Computed values

AuGeP$_2$ [I$\bar{4}$2d] was studied in DFT-r2SCAN, where its energy above hull (E$_{hull}$) equals 133 meV per atom, its cohesive energy E$_c$ equals 3.52 eV/atom, its total DOS at the Fermi energy equals 0.49 per eV per atom, its unrenormalized Sommerfeld coefficient γ$_0$ equals 4.64 mJ/(mol K²), its density equals 6.64 g/cc and its E$_{form}$ (SOC) equals -0.019 eV/atom.

Within PBEsol+DMFT, V$_2$W$_2$CN$_3$ [Pm] is found to have a Sommerfeld coefficient of 10.616 mJ/(mol K²).

a-Sb$_{28}$Se$_{52}$S$_{20}$ was studied in r²SCAN+rVV10 (remark: a learned potential made the glass), where its phonon entropy at 300 K equals 5.10 k_B per atom and its ZPVE equals 25.6 meV per atom.

Within PBEsol+DMFT, a (101)-oriented Rh$_2$BaGe$_2$ surface [I4/mmm] (thickness t = 3.9 Å) is found to have a Sommerfeld coefficient of 13.180 mJ/(mol K²).

Within r²SCAN+rVV10, Bi$_9$I$_2$ [P2$_1$/m] is found to have an energy above hull (E$_{hull}$) of 12 meV per atom, a cohesive energy E$_c$ of 2.46 eV/atom, a total DOS at the Fermi energy of 0.26 per eV per atom, an unrenormalized Sommerfeld coefficient γ$_0$ of 6.7 mJ/(mol K²), a density of 8.69 g/cc and an E$_{form}$ (SOC) of -0.112 eV/atom.

Y8AsTe4Se3 [R-3m] was studied in r²SCAN+rVV10, where its energy above hull (E$_{hull}$) equals 27 meV per atom, its cohesive energy E$_c$ equals 5.30 eV/atom, its total DOS at the Fermi energy equals 0.36 per eV per atom, its unrenormalized Sommerfeld coefficient γ$_0$ equals 13.4 mJ/(mol K²), its density equals 6.03 g/cc and its E$_{form}$ (SOC) equals -1.802 eV/atom.

Within PBEsol+DMFT, CoOsZrHf [F$\bar{4}$3m] is found to have a Sommerfeld coefficient of 20.752 mJ/(mol K²).

Within DFT-r2SCAN, Ba5LaPd4 [C2/m] is found to have an energy above hull (E$_{hull}$) of 45 meV per atom, a cohesive energy E$_c$ of 3.57 eV/atom, a total DOS at the Fermi energy of 0.54 per eV per atom, an unrenormalized Sommerfeld coefficient γ$_0$ of 12.8 mJ/(mol K²) and a density of 5.36 g/cc.

Cu$_2$Ti [Cmcm] was studied in PBEsol+DMFT, where its Sommerfeld coefficient equals 4.287 mJ/(mol K²).

Within DFT-r2SCAN, Sn$_2$Mg$_2$LaCa [P$\bar{3}$m1] is found to have an energy above hull (E$_{hull}$) of 43 meV per atom, a cohesive energy E$_c$ of 3.29 eV/atom, a total DOS at the Fermi energy of 0.35 per eV per atom, an unrenormalized Sommerfeld coefficient γ$_0$ of 4.92 mJ/(mol K²), a density of 4.77 g/cc and an E$_{form}$ (SOC) of -0.637 eV/atom.

Na3Cd2PtO6 [C2/m] was studied in DFT-r2SCAN, where its energy above hull (E$_{hull}$) equals 0.0 meV per atom, its cohesive energy E$_c$ equals 3.64 eV/atom, its total DOS at the Fermi energy equals 0.38 per eV per atom, its unrenormalized Sommerfeld coefficient γ$_0$ equals 10.8 mJ/(mol K²), its density equals 6.58 g/cc and its E$_{form}$ (SOC) equals -1.312 eV/atom.

Within r²SCAN+rVV10, amorphous 66ZrO$_2$·34HfO$_2$ (remark: a learned potential made the glass) is found to have a phonon entropy at 300 K of 2.31 k_B per atom and a ZPVE of 68.1 meV per atom.

Within a learned potential, harmonic, at constant volume, on a structure that the potential relaxed and DFT didn't, half-Heusler SnCuMg is found to have a harmonic heat capacity at 298 K by a learned potential of 71.1 J/(mol K).

In$_3$NiY$_2$ [Pmm2] was studied in DFT-r2SCAN, where its energy above hull (E$_{hull}$) equals 87 meV per atom, its cohesive energy E$_c$ equals 3.86 eV/atom, its total DOS at the Fermi energy equals 0.55 per eV per atom, its unrenormalized Sommerfeld coefficient γ$_0$ equals 7.74 mJ/(mol K²) and its density equals 6.91 g/cc.

Within DFT-r2SCAN, Ag$_3$MgSr$_2$ [Cm] is found to have an energy above hull (E$_{hull}$) of 34 meV per atom, a cohesive energy E$_c$ of 2.55 eV/atom, a total DOS at the Fermi energy of 0.49 per eV per atom, an unrenormalized Sommerfeld coefficient γ$_0$ of 6.96 mJ/(mol K²) and a density of 5.43 g/cc.

Al$_2$ZnBa$_2$ [Immm] was studied in DFT-r2SCAN, where its energy above hull (E$_{hull}$) equals 61 meV per atom, its cohesive energy E$_c$ equals 2.76 eV/atom, its total DOS at the Fermi energy equals 0.58 per eV per atom, its unrenormalized Sommerfeld coefficient γ$_0$ equals 6.80 mJ/(mol K²) and its density equals 4.04 g/cc.

Within PBEsol, harmonic, AlSiTe3 [P-31m] is found to have a ratio of upper to lower edge frequency of the lowest phonon band gap (PBEsol, 1 if no gap) of 1.27, a phonon zero-point energy (ZPE) with the PBEsol functional of 31.3 meV per atom and a vibrational entropy at 298 K (PBEsol) of 186.5 J/(mol K).

amorphous 83.5Al$_2$O$_3$-16.5MgO (mol%) was studied in r²SCAN+rVV10 (remark: a learned potential made the glass), where its phonon entropy at 300 K equals 1.58 k_B per atom and its ZPVE equals 90.1 meV per atom.

Within PBEsol+DMFT, Au$_3$Pd$_2$La$_2$ [C2/m] (biaxially strained by -1.5% in the (010) plane) is found to have a Sommerfeld coefficient of 7.028 mJ/(mol K²).

RuCoS$_4$ [P2$_1$/c] was studied in DFT-r2SCAN, where its energy above hull (E$_{hull}$) equals 15 meV per atom, its cohesive energy E$_c$ equals 4.37 eV/atom, its total DOS at the Fermi energy equals 0.18 per eV per atom, its unrenormalized Sommerfeld coefficient γ$_0$ equals 2.58 mJ/(mol K²) and its density equals 5.47 g/cc.

CoTi [Pm$\bar{3}$m] (biaxially strained by -2% in the (110) plane) was studied in PBEsol+DMFT, where its Sommerfeld coefficient equals 9.172 mJ/(mol K²).

La2Pt5Si [Imm2] was studied in DFT-r2SCAN, where its energy above hull (E$_{hull}$) equals 68 meV per atom, its cohesive energy E$_c$ equals 6.22 eV/atom, its total DOS at the Fermi energy equals 0.25 per eV per atom, its unrenormalized Sommerfeld coefficient γ$_0$ equals 4.72 mJ/(mol K²), its density equals 12.45 g/cc and its E$_{form}$ (SOC) equals -1.056 eV/atom.

Within DFT-r2SCAN, In$_3$Au$_2$AgY$_3$ [P$\bar{6}$2m] is found to have an energy above hull (E$_{hull}$) of 0.0 meV per atom, a cohesive energy E$_c$ of 4.02 eV/atom, a total DOS at the Fermi energy of 0.33 per eV per atom, an unrenormalized Sommerfeld coefficient γ$_0$ of 7.11 mJ/(mol K²), a density of 8.99 g/cc and an E$_{form}$ (SOC) of -0.788 eV/atom.

Co$_3$Si$_4$ [Pnma] was studied in DFT-r2SCAN, where its energy above hull (E$_{hull}$) equals 76 meV per atom, its cohesive energy E$_c$ equals 5.06 eV/atom, its total DOS at the Fermi energy equals 0.14 per eV per atom, its unrenormalized Sommerfeld coefficient γ$_0$ equals 2.38 mJ/(mol K²) and its density equals 5.77 g/cc.